Calculated properties

Al₂CaPt in No. 160 / PET-MAD-S 1.6 (machine-learned potential) / lowest ω_opt(Γ) (< 0 if imaginary) 127.1 cm-1
AuIn₂Ni₃ in No. 191 / PBEsol / lowest ω_opt(Γ) (< 0 if imaginary) 28.93 cm-1 / phonon-induced electrical resistivity parallel to the basal plane at 300 K 19.41 μΩ·cm / c-axis ρe-ph at 300 K 12.75 μΩ·cm / electron-phonon coupling constant λ 0.404 / average distance an electron travels between collisions at 300 K 6.609 nm
Ag₄GaZn₂ in No. 65 / PET-OMat-S (machine-learned potential) / lowest ω_opt(Γ) (< 0 if imaginary) 50.99 cm-1
Nb₃Se₂ in No. 166 / PET-OMat-S (machine-learned potential) / lowest ω_opt(Γ) (< 0 if imaginary) -91.19 cm-1